At the DFT (r2SCAN) level, Mg9Ag11Al4 (Cmmm) shows an orbital-resolved DOS at E_F for Ag 4d (eV⁻¹ per Ag atom) of 0.035 and an orbital-resolved DOS at E_F for Al 3p (eV⁻¹ per Al atom) of 0.39.
At the hybrid DFT (HSE06) level, NaPdIO6 (P-31c) shows a calculated energy band gap of 3.45 eV.
According to DFT (r2SCAN), MgNb4O10 (P1) has an energy difference ΔE (non-polar reference minus polar structure) of 105 meV/atom.
At the r2SCAN+rVV10 level, Ba2SnSbTe5 (Cmc2_1) shows a nearest-neighbour bond length d(Sn–Te) of 2.79 angstrom, a nearest-neighbour bond length d(Sb–Te) of 2.85 angstrom and a nearest-neighbour bond length d(Ba–Te) of 3.46 angstrom.
According to r2SCAN + SOC, Y3AlC3 (Pmma) (remark: The undoped crystal's own electrons and holes change the coefficient by 10 μV/K or more up to 10²¹ per cm³ at 300 K, up to 10²¹ at 600 K and up to 10²¹ at 900 K, and the second set's often at heavier doping and lower temperature too. Those values, of which some even have their sign reversed, hang on the overlap, and on giving electrons and holes the same relaxation time. r2SCAN can close a real gap. HSE06 gives these bands no gap) has an electrical conductivity per relaxation time σ/τ of the undoped material at 300 K of 220 ×10¹⁸ per Ω m s, an electrical conductivity per relaxation time σ/τ of the undoped material at 600 K of 220 ×10¹⁸ per Ω m s and an electrical conductivity per relaxation time σ/τ of the undoped material at 900 K of 210 ×10¹⁸ per Ω m s.
At the DFT (r2SCAN) level, Mn2NiSb (Pmn2_1) shows a density of 8.03 g cm⁻³, a formation energy ΔE_cp relative to the most competing phases of 198 meV/atom, a cohesive energy per atom of 3.50 eV per atom and a D(E_F) of 0.63 per eV per atom.
According to hybrid DFT (HSE06), Rb2K3NaF6 (C2/m) has a calculated energy band gap of 7.92 eV.
According to r2SCAN+rVV10 with HSE06 band edges, a substitutional Tb impurity at the Cu site in monoclinic Cu₂ZrTe₃ (C2/m, monoclinic) (site 4i at 0.05 0 0.15) (remark: further charges may be stable; 4f levels left out) has a (+1/+2) thermodynamic transition level above the valence band edge of 0.06 eV, a (+1/+2) thermodynamic transition level below the conduction band edge of 0.24 eV, a (0/+1) thermodynamic transition level above the valence band edge of 0.24 eV and a (0/+1) thermodynamic transition level below the conduction band edge of 0.06 eV.
At the DFT-PBEsol level, 6H-silicon carbide shows a calculated E_g (direct) of 3.018 eV. In the lab, SiC (3C, F-43m) shows a smallest direct gap of 6.0 eV (298 K).
According to r2SCAN+rVV10 shifted to the HSE06 gap, AgTeS2O8 (C2/m) has a calculated energy difference ΔE (absorption onset minus band gap) of 0.22 eV, an energy at which direct absorption first reaches 10 per micrometre of 2.62 eV, an optical absorption coefficient for vertical transitions at a wavelength of 589 nm of 0.00 per μm and an ideal PCE at 0.5 μm absorber thickness (direct transitions only) of 12.7 %.
At the DFT (r2SCAN) level, the 189Os Mössbauer spectrum of Ca3OsO6 (P21/c) shows an Os IS (vs. 189Ir source) of -1.03 mm/s.
At the DFT (r2SCAN) level, Y3CoAl3 (Cmcm) shows a magnetization M of 0.00 μB/atom.